First-principles data

C$_{28}$H$_{28}$CdCl$_{2}$N$_{8}$ in #2 | DFT-HSE06 | calculated least direct gap 4.90 eV | calculated band gap with spin-orbit coupling 4.88 eV
BaRuAgP in P4/nmm | DFT-r2SCAN | quadrupole coupling size (Ru) 66.5 MHz | highest NQR line (Ru) 20.0 MHz | field gradient Vzz (Ag) 13.2 ×10²¹ V/m² | field gradient's asymmetry (Ag) 0.00 | field gradient Vzz (P) -1.61 ×10²¹ V/m² | field gradient's asymmetry (P) 0.00
P63/mmc GaSe(0001) on P63mc ZnO(0001)A | r²SCAN+rVV10 with HSE06 band edges | valence offset (film less substrate) 2.04 eV | conduction offset (film less substrate) 1.32 eV
Ga$_{2}$IrY in #63 | DFT-r2SCAN | field gradient Vzz (Y) -8.12 ×10²¹ V/m² | field gradient's asymmetry (Y) 0.74 | field gradient Vzz (Ga) 6.21 ×10²¹ V/m² | field gradient's asymmetry (Ga) 0.09 | quadrupole coupling size (Ga) 25.7 MHz | highest NQR line (Ga) 12.9 MHz
Ga$_{9}$Y$_{2}$Zn in #123 | DFT-r2SCAN | elastic constant (C11) 101 GPa | elastic constant (C12) 60.7 GPa | elastic constant (C13) 51.6 GPa | elastic constant (C33) 95.3 GPa | elastic constant (C44) 47.1 GPa | elastic constant (C66) 33.3 GPa
ClISn in #62 | r²SCAN+rVV10 | volume 31.6 Å³ per atom
SSe$_{2}$TeW$_{2}$ in #8 | DFT-HSE06 (remark: doubtful: it includes the strain energy of another functional's geometry) | energy of mixing from W2S3Te and W2Se3Te in the Imm2 structure 9.253 meV/atom
GaLaZn$_{3}$ in #107 | DFT-r2SCAN | resistivity times mean free path along worst axis 13.8 ×10⁻¹⁶ Ω m²
O$_{8}$SnW$_{2}$ in #13 | DFT-r2SCAN | rms displacement along one axis at 298 K (Sn) 0.067 Å | rms displacement along one axis at 298 K (W) 0.064 Å | rms displacement along one axis at 298 K (O) 0.083 Å
Al8Cr3Te16 in P-3m1 | r²SCAN+rVV10 (remark: the magnetic order is undecided) | largest atomic moment 3.40 μB | magnetisation 0.14 T | size of the spin polarisation at Fermi level 100 % | lead of parallel spins over the best other order 0.0 meV per magnetic atom
CaH$_{2}$O$_{7}$P$_{2}$ in #15 | r²SCAN+rVV10 | density 2.55 g/cm³ | energy above competing phases -3 meV/atom | cohesive energy 5.19 eV/atom
AsGePZn in #9 | r²SCAN with spin–orbit coupling | undoped Seebeck coefficient (600 K) -298 μV/K | undoped Seebeck coefficient (900 K) -186 μV/K
huntite-type Al$_{3}$B$_{4}$O$_{12}$Tm, neutral O vacancy | r²SCAN+rVV10 (remark: 4f moments left out) | change of the net moment by a vacancy 0.00 μB
rocksalt AsY | r²SCAN with spin–orbit coupling (remark: The undoped crystal's own electrons and holes change the coefficient by 10 μV/K or more up to 10²⁰ per cm³ at 300 K, up to 10²⁰ at 600 K and up to 10²¹ at 900 K, and the second set's often at heavier doping and lower temperature too. Those values, of which some even have their sign reversed, hang on the overlap, and on giving electrons and holes the same relaxation time. r2SCAN can close a real gap. HSE06 gives these bands no gap) | undoped carriers of each sign (300 K) 2.5e+20 per cm³ | undoped carriers of each sign (600 K) 2.7e+20 per cm³ | undoped carriers of each sign (900 K) 3e+20 per cm³
AlCdGd$_{3}$S$_{7}$ in #173, at a temperature of 600 K | DFT-r2SCAN | lattice thermal conductivity (a) 0.76 W/(m K) | lattice thermal conductivity (b) 0.76 W/(m K) | lattice thermal conductivity (c) 1.0 W/(m K)
TiNbCrIr in F-43m | DFT-r2SCAN | nearest neighbours (Nb–Cr) 2.68 Å | nearest neighbours (Ti–Cr) 2.68 Å | nearest neighbours (Ti–Ir) 2.68 Å